Simulation summary

compound	space group	functional	result
Mo3N4	P-3m1	r²SCAN	net magnetic moment 0.00 μB per formula unit
tetragonal Al4Co5Cr	P4/mmm, No. 123	r²SCAN	magnetic moment 3.66 μB per formula unit
tetragonal SnCs2I2Cl4	I4/mmm, No. 139	r²SCAN+rVV10	total spin moment 0.00 μB per formula unit
monoclinic AlInOTe2	Cm, No. 8	r²SCAN+rVV10	total spin moment 0.00 μB/formula unit